DFT results

| Crystal | Space group | Theory | Remark | Formation energy referenced to the P42/mnm phases of NiTa2O6 and NiTa2S6 [meV per atom] |
|---|---|---|---|---|
| Ni2 O5 S7 Ta4 | Amm2, orthorhombic | r2SCAN+rVV10 | doubtful: it includes the strain energy of another functional's geometry | 134.7 |